YAlSe3 (space group #6) by r2SCAN+rVV10 -> cell volume V (Z = 2) 309.9 Å³
body-centered cubic Rb by revTPSS -> unit cell volume (2 atoms) 185.7 Å³, volume per atom 92.85 Å³
HfGe (space group #63) by AM05 -> unit-cell volume 141.3 Å³, number of atoms in the cell 8
CSi3O8 (space group #5) by MACE-MPA-0+D3(BJ) (machine-learned potential) -> volume of the unit cell 279.3 Å³, number of formula units Z 2
B20 CoSi by LDA -> conventional cell volume 83.02 Å³, number of atoms in the cell 8
antiperovskite Ca3SnO (space group #221) by WC -> unit cell volume (5 atoms) 109.2 Å³
ScNbRh4 (space group #216) by PBEsol -> unit cell volume (24 atoms) 372.7 Å³
MgZn4O5 (space group #71) by PBEsol -> conventional cell volume 193.6 Å³, number of formula units Z 2